Simulation summary

r²SCAN+U predicts that Mg2Ni3O8 (C2/m, no. 12) (T/K = 600) has a cubic force at classical thermal amplitudes (% of harmonic) of 19, a four-phonon percentage of the total scattering rate of heat-carrying phonons of 10 and a percentage of lattice thermal conductivity from wave-like tunnelling of 5.

hybrid DFT (HSE06) predicts that the Ca4Mn2O7 (201) surface (Cmce, no. 64) (outermost layer CaO, subsurface 2 O, Ca, Mn and O, from the bulk band edges) has a surface electron affinity χ of 0.60 eV.

EAM (force field) gives Ni5Cu (P4/mmm) (on the lattice of Ni5Ag) (remark: without LO-TO splitting) a highest-frequency Γ mode without LO–TO splitting of 262 1/cm.

DFT (r2SCAN) predicts that KLiU2S5 (I4/mcm, no. 140) has a mean K Bader volume of 21.0 Å3, a mean Li Bader volume of 3.5 Å3, a mean U Bader volume of 18.9 Å3 and a mean S Bader volume of 28.5 Å3.

r²SCAN with spin–orbit coupling gives electrons in the conduction band of Zn2OSe (I-42d, no. 122) a 900 K Seebeck coefficient when doped to 1e+18 carriers per cubic centimeter of -386 uV/K, a 900 K Seebeck coefficient when doped to 1e+19 carriers per cubic centimeter of -200 uV/K and a 900 K Seebeck coefficient when doped to 1e+20 carriers per cubic centimeter of -70 uV/K.

As measured, NaLiSi2O5·2H2O (C2/c) has a refractive index of 1.515 (silinaite, at 589 nm, least principal value). DFT (r2SCAN) predicts that silinaite (NaLiSi2O5·2H2O) has a clamped-ion dielectric permittivity ε(∞) of 2.33, an ε_ion of 2.91, a refractive index of 1.53, a double refraction of 0.004, a normal-incidence reflectivity from ε_∞ of 0.043 and an electronic contribution to the polarizability of 10.9 Å³ per formula unit.

WC gives Ag7Ni2 (I4/mmm, no. 139) (input structure in space group I4/mmm) (remark: doubtful: it includes the strain energy of another functional's geometry) a formation energy of 0.14 eV per atom.

DFT (r2SCAN) predicts that WMo3 (Fm-3m, no. 225) has a lattice parameter along the a axis of 6.310 Å.

DFT (r2SCAN) predicts that Cr2Zn (I4/mmm, no. 139) has a magnetic moment of 0.00 μB per atom.

r²SCAN+rVV10 with HSE06 band edges predicts that single-layer ZrS3 contacted by Pt (100) (remark: the sheet didn't stay whole; this method failed a lab check: a barrier's change between two contacts, against spectra) has an n-type barrier height of 0.358 eV and a p-type barrier height of 1.67 eV.

r²SCAN+rVV10 gives NaAcPo2 (R-3m, no. 166) a CBM effective mass of 0.44 m₀.

r²SCAN+rVV10 gives cubic TiC (100) deposited on TiSi2 (010) (Cmcm) a work of interfacial separation of 2.85 J/m2, a shortest distance across the interface of 1.86 Å and a contact potential difference Φ(TiC) − Φ(TiSi2) of 0.87 eV.

r²SCAN with HSE06 band edges predicts that the V_Ge defect in monoclinic CaGe2O5 (atomic position 4e: 0, 0.69, 0.25) has an ε(+3/+2) − E_v of 0.49 eV, an E_c − ε(+3/+2) of 4.14 eV, an ε(+2/+1) − E_v of 1.50 eV, an E_c − ε(+2/+1) of 3.13 eV, an ε(+1/0) − E_v of 2.00 eV and an E_c − ε(+1/0) of 2.63 eV.

DFT (r2SCAN) gives ScIrCuAl (F-43m, no. 216) an unscreened intraband plasma energy of 5.60 eV, a lowest bulk plasmon energy of 15.78 eV, a plasmonic FOM (−Re ε/Im ε) at 633 nm of 0.30, an absorptance averaged over the solar spectrum in the opaque limit of 43 %, a T_lum (film thickness 10 nm) of 44 % and an average interband dielectric loss factor ε″ over the 800–2500 nm band of 27.

PET-OMAD-S (machine-learned potential) predicts that Cu2CdGeTe4 (I-42m, no. 121) has a formation energy of -0.12 eV per atom.

r²SCAN+U predicts that RbFeF4 (Pbcm, no. 57) has a band gap pressure coefficient of -17.7 meV/GPa, a computed V(dE_g/dV) of 0.75 eV, a computed dE_g^dir/d ln V of 0.75 eV, a slope of ln(magnetic moment) vs. ln(volume) of -0.01 and a bulk modulus B of 42.7 GPa.

DFT (r2SCAN) gives Ag5Au7 (C2/m, no. 12) an Ag 4d projected DOS at the Fermi level (states/eV per Ag atom) of 0.045 and an Au 5d projected DOS at the Fermi level (states/eV per Au atom) of 0.074.

DFT (r2SCAN) gives LaZrRh2 (P4/mmm, no. 123) a modulus of the zirconium nuclear quadrupole coupling e²Qq/h of 10.8 MHz, a highest nuclear quadrupole resonance frequency of zirconium of 3.23 MHz, an EFG tensor eigenvalue V_zz for Rh of -0.59 ×10²¹ V/m² and an asymmetry parameter of the electric field gradient at Rh of 0.00.

DFT (r2SCAN) predicts that Hg3PbSe4 (P-43m, no. 215) has a formation energy of -0.27 eV per atom.

DFT (r2SCAN) predicts that GaSiO3 (P-31m, no. 162) has a ΔE_hull of 59 meV atom⁻¹, an atomisation energy per atom of 5.67 eV per atom and a density of 4.24 g/cm3.

HSE06 with spin–orbit coupling predicts that electrons in the conduction band of Tl4O3 (P2_1/m, no. 11) has a peak relaxation-time-normalized power factor at 300 K of 4.7 ×10¹⁰ W/(m K² s), a peak relaxation-time-normalized power factor at 600 K of 16 ×10¹⁰ W/(m K² s) and a peak relaxation-time-normalized power factor at 900 K of 30 ×10¹⁰ W/(m K² s).

DFT (r2SCAN) gives Zr2Ni2Zn (P4/mbm, no. 127) (remark: metallic, and in good metals electrons carry most of the heat) a B/G of 2.87, a longitudinal elastic wave velocity (v_l) of 5.21 km/s, a transverse elastic wave velocity v_t of 2.54 km/s, an average acoustic velocity of 2.85 km/s, a θ_D of 337 K and a theoretical minimum κ_L of 0.90 W m⁻¹ K⁻¹.

DFT (r2SCAN) predicts that ZrV2Al5 (I4/mmm, no. 139) has a reflectivity (450 nm) of 51 %, a reflectivity (550 nm) of 53 %, a reflectivity (633 nm) of 54 % and a reflectivity (650 nm) of 54 %.

a dielectric-dependent hybrid with spin–orbit coupling predicts that Ba0.5Sr0.5TiO3/YGaO3 on SrTiO3(001) (remark: this method failed a lab check: barrier for electrons) has an electron barrier from Ba0.5Sr0.5TiO3 into YGaO3 of 2.205 eV.